formula  symmetry  functional  remark  result
Co5B2  C2/c  HSE12s  doubtful: the cell isn't fully relaxed; another spin order may be lower  total spin moment 9.32 μB per formula unit
Nb1 O7 Y3  R-3m, rhombohedral  r2SCAN meta-GGA  -  magnetic moment per formula unit 0.00 μB
Cr1 Se4 Ti1  P2/m, monoclinic  r2SCAN meta-GGA  -  net magnetic moment 2.38 μB per formula unit
Co3 Fe1 S8  R-3, rhombohedral  GGA-PBEsol  -  total spin moment 2.57 μB/formula unit
Ag1 Cu1 O5 Pu1  C2/c, monoclinic  r²SCAN+U  -  magnetic moment 0.00 μB/formula unit
Tb2PtZn  P21/m  r2SCAN meta-GGA  4f moments left out  magnetic moment 0.00 μB/formula unit
AgF2  Pa-3  GGA-PBE  -  net moment 1.00 μB/formula unit
Ag1 Cd1 Cu1 S4 Si1  I-4, tetragonal  r2SCAN meta-GGA  -  total spin moment 0.00 μB/formula unit
Co5 Ga9 Ru6  R-3m, rhombohedral  GGA-PBE  -  total magnetic moment per formula unit 4.03 Bohr magnetons
Ba3 Lu4 O9  R3, rhombohedral  r²SCAN0  -  net moment 0.00 μB/formula unit
B4 O7 Pb1  Pmn21, orthorhombic  r²SCAN+rVV10  -  magnetic moment per formula unit 0.00 μB
Al4 Na1 Ni3 O12  C2/m, monoclinic  r2SCAN meta-GGA  the magnetic order is undecided  magnetic moment 1.0 μB per formula unit
Co3 Ni1 O8 Zn2  R-3m, rhombohedral  PBE+U  another spin order may be lower  magnetic moment 0.99 μB/formula unit
Ge1 Sn3  Pmn21, orthorhombic  GGA-PBEsol  -  net magnetisation 0.00 μB per formula unit
matlockite (PbClF)  P4/nmm, tetragonal  r2SCAN meta-GGA  -  total magnetic moment per formula unit 0.00 μB
Gd1 Rh3 Si2  Imma, orthorhombic  GGA-PBE  -  magnetic moment per formula unit 7.03 μB
EuMn2Zn10  Cmcm  PBE+U  another spin order may be lower  magnetic moment 14.21 μB per formula unit
O2 W1  C2/c, monoclinic  r²SCAN+U  -  total magnetic moment per formula unit 2.00 Bohr magnetons
Cs2 F2 O2 Zr1  I4/mmm, tetragonal  r²SCAN+rVV10  -  net moment 0.00 μB/formula unit
Co12 La1  I4/mmm, tetragonal  HSE06 hybrid DFT  another spin order may be lower  total spin moment per formula unit 21.03 μB
half-Heusler ZrNiGe  F-43m, cubic  HSE06 hybrid DFT  -  magnetic moment 0.00 μB per formula unit
O3 U1  Pm-3m, cubic  HSE06 hybrid DFT  -  magnetic moment 0.00 μB/formula unit
Bi2 In1 Rh3  P6/mmm, hexagonal  rev-vdW-DF2  -  magnetic moment per formula unit 0.00 μB
Bi4Nb10TcTeO36  P-1  r2SCAN meta-GGA  the magnetic order is undecided  net moment per formula unit 3.00 μB
Co3 Fe1 Pd3  Imm2, orthorhombic  DFT-LDA  another spin order may be lower  total spin moment per formula unit 8.94 μB
Nb1 O4 Sc1  Pnc2, orthorhombic  r2SCAN meta-GGA  -  total magnetic moment 0.00 μB per formula unit
Co6 Fe3 Ni4 Pd2  Cm, monoclinic  GGA-PBEsol  another spin order may be lower  magnetic moment per formula unit 20.92 μB
La1 Sn3 Ti1  P63/mmc, hexagonal  r2SCAN meta-GGA  -  net moment 0.00 μB/formula unit
Mn2O2(SO4)  P-42m  GGA-PBE  -  magnetic moment 0.00 μB/formula unit
Cr3 Sn5 Y2  Cmcm, orthorhombic  r2SCAN meta-GGA  the magnetic order is undecided  net magnetic moment 0.00 μB per formula unit
In1 Ni1 O2  C2/m, monoclinic  GGA-PBEsol  another spin order may be lower  net magnetisation 0.89 μB per formula unit
BaSr2Fe2O6  I4/mmm  HISS  not the ground state  total spin moment 10.00 μB/formula unit